Calculated properties

Crystal & Space group & Functional & Remark & ΔHf [eV atom⁻¹] & experiment \\
\hline
Ni12ZnAs3 & P4/mmm & r2SCAN & - & -0.14 & - \\
C7H7NO4S & P21/c & r2SCAN+rVV10 & - & -0.24 & - \\
Ni2MnPtO8 & P2/m & r2SCAN+U & - & -0.95 & - \\
HgMg5Se4Te2 & P3m1 & HSE06 & - & -1.10 & - \\
Ti4CrGe3 & I4/mcm & r2SCAN & - & -0.63 & - \\
Pt8Al2Si & C2/m & r2SCAN & - & -0.68 & - \\
P2Se & Cm & r2SCAN+rVV10 & - & 0.02 & - \\
PbSn2Se3 & P21/m & PET-OMat-S (machine-learned potential) & - & -0.43 & - \\
ZrAl2B28 & P1 & r2SCAN & - & -0.13 & - \\
C14 ScMn2 & P63/mmc & r2SCAN & - & -0.13 & - \\
RbCrVI6 & P312 & r2SCAN+U+rVV10 & - & -0.84 & - \\
Sr2La10Ga10HfSiO36 & P3 & r2SCAN & - & -3.03 & - \\
AgNi8CuSn2 & P3m1 & RPA@r2SCAN & - & 0.00 & - \\
SnGeSeTe & R3m & PET-OMAD-S (machine-learned potential) & doubtful: it includes the strain energy of another functional's geometry & -0.24 & - \\
Gd3Pd6Al2 & Im-3m & r2SCAN & - & -0.88 & - \\
ScNiRhIr & Pmmm & r2SCAN & - & -0.56 & - \\
delta-Al3Ni2 & P-3m1 & RPA@PBEsol & doubtful: it includes the strain energy of another functional's geometry & -0.58 & formation enthalpy -282.4 kJ/mol, or -0.5854 eV/atom (hexagonal, 298 K) \\
SnGe5Pb2 & R3m & r2SCAN & - & 0.19 & - \\
FeNiCu2 & I-4m2 & PBEsol & - & 0.08 & - \\
Ni2IrZn & Cmmm & r2SCAN & - & -0.13 & - \\
Y2Ga3Al3 & Pmmm & r2SCAN & - & -0.48 & - \\
NaYTe2 & R-3m & r2SCAN+rVV10 & - & -1.58 & - \\
Nb13In3 & Amm2 & r2SCAN & - & -0.01 & - \\
Ca8Mg2Rh & C2/m & r2SCAN & - & -0.10 & - \\
CoNi3Se4 & P-43m & mBEEF & doubtful: it includes the strain energy of another functional's geometry & -0.21 & - \\
Cs2NpB2O7 & C2/c & r2SCAN+U & - & -2.72 & - \\
La10Co7Ga3 & Pmc21 & r2SCAN & - & -0.19 & - \\
Zn2InPN4 & Pmn21 & r2SCAN & - & -0.46 & - \\
Y2FeCoGe2C & Cm & r2SCAN & - & -0.60 & - \\
CdBe2HgTe4 & I-4 & SevenNet-l3i5 (machine-learned potential) & - & -0.33 & - \\
Magnéli phase Ti5O9 & - & r2SCANh & - & -3.32 & formation enthalpy -4319.5 kJ/mol (298 K) \\
CoNi5As & P4/mmm & r2SCAN & - & -0.05 & - \\